When Sr5Rh2Bi [I4/mcm] is calculated with DFT (r2SCAN), the bare conduction-electron plasma energy E$_{p}$ is 2.09 eV, the minimum unscreened plasma energy over polarizations is 1.87 eV, the lowest plasmon frequency is 10.05 eV, the solar-weighted absorptance of an optically thick sample is 56 %, the T$_{vis}$ of a 10 nm film is 37 % and the hyperbolic bandwidth is 0.00 eV.
When Ba$_{2}$Au$_{3}$ZnBi$_{4}$ [P$\bar{4}$m2, #115] is calculated with r²SCAN+rVV10, the bare conduction-electron plasma energy E$_{p}$ is 3.59 eV, the minimum unscreened plasma energy over polarizations is 1.34 eV, the lowest plasmon frequency is 10.72 eV, the solar-weighted absorptance of an optically thick sample is 44 %, the T$_{vis}$ of a 10 nm film is 26 % and the hyperbolic bandwidth is 0.13 eV.